Simulation summary

MnFe3 (P4/mmm, No. 123); MACE-MPA-0 (machine-learned potential); unit cell volume (Z = 1): 45.87 Å³
Ca5Sb3H (P6_3/mcm, No. 193); PBE; unit cell volume: 483.1 Å³; number of atoms in the cell: 18; volume per atom: 26.84 Å³